Calculated properties

tetragonal NiV₇ (space group I4/mmm)
functional: MACE-MPA-0 (machine-learned potential)
mean atomic volume: 13.0 Å³/atom

tetragonal O₄Pb₂V (space group I4/mmm)
functional: DFT-PBEsol
wavenumber of the lowest-lying optical phonon at the Brillouin zone centre (negative if imaginary): -44.76 1/cm

orthorhombic C₄H₆N₂Se₂Ge (space group Pmmn)
functional: r²SCAN+D3(BJ)
heat of formation: 0.01 eV/atom

NaSr3BiO6 (space group R-3c), at 600 K
functional: DFT-r2SCAN
percentage ratio of third-order to harmonic forces under classical thermal sampling: 24
percentage contribution of four-phonon processes to the scattering of heat-carrying phonons: 14
percentage contribution of tunneling to thermal conductivity: 26